DFT results

* CoSn8 (space group P-62m): SG4 (remark: doubtful) density of states within about 0.2 eV of the Fermi level 0.507 states/eV per atom
* RhBF6 (space group No. 2): DFT-r2SCAN density 3.64 g/cm³, energy above competing phases 11 meV/atom, cohesive energy 4.51 eV/atom
* GeSi2S6 (space group No. 15): DFT-r2SCAN bulk over shear modulus 1.40, longitudinal sound speed 4.63 km/s, transverse sound speed 2.80 km/s, mean sound speed 3.10 km/s, Debye temperature 325 K, minimum lattice thermal conductivity 0.71 W/(m K)
* C14H14O2S (space group No. 7): r2SCAN+rVV10 mean electron mass 8.40 m_e
* PbSnTe2 (space group No. 2), C2/m-ordered: PET-OMAD-S (machine-learned potential) volume 32 Å³/atom
* TiAuSi (space group No. 62): DFT-r2SCAN mean Bader charge (Ti) 1.39 e, mean Bader charge (Au) -1.35 e, mean Bader charge (Si) -0.04 e
* Nb4C3 (space group R3m): DFT-r2SCAN states at the Fermi level 0.36 per eV per atom
* CsNdHgSe3 (space group No. 63): r2SCAN+rVV10 elastic constant (C11) 60.5 GPa, elastic constant (C12) 16.6 GPa, elastic constant (C13) 11.2 GPa, elastic constant (C22) 32.8 GPa, elastic constant (C23) 11.2 GPa, elastic constant (C33) 78.8 GPa